HSE06 predicts that Lu3V8SiO24 (space group P1, No. 1) has a calculated direct gap E_g^dir of 2.42 eV, a crystal density of 5.42 g/cm3 and an energy relative to competing phases of 122 meV atom⁻¹.